{"compound": "Ti4MoCu3", "space_group": "P4/mmm, #123", "method": "PBEsol+SOC", "remark": "other calculations of this phase find no net moment", "total magnetic moment per formula unit [μB]": 1.84}
{"compound": "Mo2IrO6", "space_group": "P-3m1", "method": "r2SCAN+SOC", "remark": "not the ground state", "magnetic moment [μB per formula unit]": 3.93}